Calculated properties

Compound & Symmetry & Functional & Largest principal static electronic refractive index n(0) & Wemple–DiDomenico oscillator energy [eV] \\
\hline
lead zirconium titanium oxide (Pb$_5$ZrTi$_4$O$_{15}$) & Cmm2 & r2SCAN with the gap of HSE06, with independent particles & 2.35 & 7.7 \\